Calculated properties

Task: estimate the r2SCAN+U+rVV10 result for tetragonal Sr2FeO3Br (No. 129).
Answer: vibrational entropy at 50 K 15.4 J/(mol K), vibrational entropy at 100 K 56.7 J/(mol K), vibrational entropy at 200 K 131.6 J/(mol K), vibrational entropy at 298 K 188.3 J/(mol K), vibrational entropy at 600 K 300.3 J/(mol K) and vibrational entropy at 1000 K 387.1 J/(mol K)

Q: What does DFT-r2SCAN give for MgPd3B (P4/mbm)?
A: The E_above_hull is 76 meV per atom, the cohesive energy Ec is 4.50 eV/atom, the electronic DOS g(EF) is 0.37 per eV per atom, the unrenormalized Sommerfeld coefficient γ0 is 4.35 mJ/(mol K²) and the crystal density is 8.32 g/cc.

Q: What does PBEsol+DMFT give for rhombohedral Cr3Co4Zn (No. 166)?
A: The Sommerfeld coefficient is 193.92 mJ/(mol K²).

Task: estimate the PBEsol+DMFT result for trigonal Ti2C (No. 166).
Answer: Sommerfeld coefficient 5.631 mJ/(mol K²)

Task: estimate the r2SCAN+rVV10 result for rhombohedral La3ZnN (No. 167).
Answer: E_above_hull 0.0 meV per atom, cohesive energy Ec 4.65 eV/atom, electronic DOS g(EF) 0.27 per eV per atom, unrenormalized Sommerfeld coefficient γ0 3.20 mJ/(mol K²) and crystal density 6.46 g/cc

Task: estimate the r2SCAN, harmonic, at constant volume result for Sc5O5N (C2/m).
Answer: CV(298 K) from r2SCAN harmonic phonons 213 J/(mol K)

Task: estimate the PBEsol+DMFT result for tetragonal Hf3Fe2Cu (No. 123).
Answer: Sommerfeld coefficient 7.962 mJ/(mol K²)

As measured, Sb2S3 (Pnma) has a heat capacity of 120.1 J/(mol K) (298 K).
Task: estimate the r2SCAN+rVV10 result for triclinic Sb2S3 (No. 2).
Answer: heat capacity at 50 K and constant volume 45.0 J/(mol K), heat capacity at 100 K and constant volume 76.0 J/(mol K), heat capacity at 200 K and constant volume 105.0 J/(mol K), heat capacity at 298 K and constant volume 115.0 J/(mol K), heat capacity at 600 K and constant volume 122.0 J/(mol K) and heat capacity at 1000 K and constant volume 124.0 J/(mol K)

Task: estimate the r2SCAN+rVV10 result for amorphous B-H (30 at.% H, balance B, 2.133 g/cm3) (remark: a learned potential made the glass; the glass is under strong stress; the alloy has partly unmixed).
Answer: S_vib at T = 300 K 0.635 k_B per atom and vibrational zero-point energy 175 meV per atom

Task: estimate the DFT-r2SCAN result for amorphous B12Co64Fe7Zr17 (remark: a learned potential made the glass).
Answer: S_vib at T = 300 K 3.46 k_B per atom and vibrational zero-point energy 40.9 meV per atom

Q: What does PBEsol+DMFT give for the (10-10) hexagonal Ti5Ru surface (No. 194) (4.7-Å-thick slab)?
A: The Sommerfeld coefficient is 35.826 mJ/(mol K²).

Q: What does PBEsol+DMFT give for Hf2MoMn3 (R-3m)?
A: The Sommerfeld coefficient is 49.440 mJ/(mol K²).

Task: estimate the PBEsol+DMFT result for trigonal ZrCo2P2 (No. 164) (at 4.5 GPa).
Answer: Sommerfeld coefficient 13.325 mJ/(mol K²)

Q: What does DFT-r2SCAN give for rhombohedral Cs2U3OsO12 (No. 166)?
A: The E_above_hull is 20 meV per atom, the cohesive energy Ec is 6.10 eV/atom, the electronic DOS g(EF) is 0.51 per eV per atom, the unrenormalized Sommerfeld coefficient γ0 is 21.8 mJ/(mol K²), the crystal density is 6.92 g/cc and the energy of formation including the spin-orbit interaction is -2.808 eV/atom.

Task: estimate the DFT-r2SCAN result for tetragonal MgZr2TiN (No. 123).
Answer: E_above_hull 55 meV per atom, cohesive energy Ec 5.32 eV/atom, electronic DOS g(EF) 0.50 per eV per atom, unrenormalized Sommerfeld coefficient γ0 5.90 mJ/(mol K²) and crystal density 5.19 g/cc

Task: estimate the r2SCAN+rVV10 result for amorphous Hf67Si18Bi15 oxide (remark: a learned potential made the glass).
Answer: S_vib at T = 300 K 2.47 k_B per atom and vibrational zero-point energy 71.5 meV per atom